* SnZn2Rb4Ge (No. 38): DFT (r2SCAN) volume of the unit cell (16 atoms) 593.8 Å³
* TiScBa2O6 (No. 225): vdW-DF-cx (remark: doubtful) unit cell volume (40 atoms) 541.6 Å³, volume per atom 13.54 Å³
* MgSiO3 (No. 12): revPBE volume of the conventional unit cell (20 atoms) 193.2 Å³
* FeRbCl4 (No. 4): r²SCAN+U+rVV10 volume of the unit cell (12 atoms) 345.6 Å³
* Li3MoO3F3 (R3): r²SCAN+SOC cell volume V (hexagonal axes) 305.1 Å³, number of atoms in the cell 30
* MnSiO4 (Cmmm): SevenNet-0 (machine-learned potential) unit cell volume (Z = 2) 106.3 Å³
* ZrTiO4 (P21/c): DFT (r2SCAN) cell volume V (12 atoms) 139.0 Å³
* NiLa2As (No. 62): DFT-PBEsol volume of the unit cell 378.7 Å³, number of atoms in the cell 16
* RbSnPSe4 (P21/m): r²SCAN+rVV10 cell volume V (14 atoms) 408.4 Å³
* Ir2Y3Si2 (No. 63): DFT (r2SCAN) unit cell volume (28 atoms) 558.9 Å³
* Pt8Mg (No. 139): DFT (r2SCAN) volume of the unit cell (18 atoms) 273.8 Å³
* FeAgF4 (No. 65): DFT-PBEsol conventional cell volume (Z = 2) 169.1 Å³
* NiPdGe (No. 38): DFT-PBEsol unit cell volume (18 atoms) 239.7 Å³, volume per atom 13.32 Å³
* PtFe7Se16 (No. 148): DFT (r2SCAN) unit cell volume (hexagonal axes) 1180 Å³, number of formula units Z 3
* CdHg3S3Se (Amm2): LAK unit cell volume 453.0 Å³, number of formula units Z 2
* Pt8TaHf3 (No. 71): DFT (r2SCAN) unit cell volume (Z = 2) 405.7 Å³, volume per atom 16.91 Å³
* Si13As9 (No. 10): DFT (r2SCAN) conventional cell volume (44 atoms) 1157 Å³, volume per atom 26.30 Å³
* Pt3TiSc2 (No. 71): DFT (r2SCAN) cell volume V 211.0 Å³, number of formula units Z 2, volume per atom 17.58 Å³
* chalcopyrite AlAgTe2: MACE-MPA-0 (machine-learned potential) volume of the unit cell 506.9 Å³, number of atoms in the cell 16
* Ga2TeS (No. 123): MACE-MPA-0 (machine-learned potential) volume of the unit cell 88.90 Å³, number of atoms in the cell 4
* Co2YBP (No. 107): DFT (r2SCAN) unit cell volume (10 atoms) 127.4 Å³, volume per atom 12.74 Å³
* Cd6ZrO8 (Fm-3m): PBEsol+U+D3(BJ)-ATM cell volume 804.6 Å³, number of atoms in the cell 60, volume per atom 13.41 Å³
* Fe2GeS4 (No. 121): DFT (r2SCAN) unit cell volume 291.8 Å³, number of atoms in the cell 14
* U9B2N9 (No. 65): DFT (r2SCAN) volume of the conventional unit cell (Z = 2) 557.2 Å³